DFT (r2SCAN) predicts that TaPd8 in #139 has a hyperbolic bandwidth of 0.00 eV and a mean imaginary dielectric constant ε₂ due to interband transitions at wavelengths of 800 to 2500 nm of 39.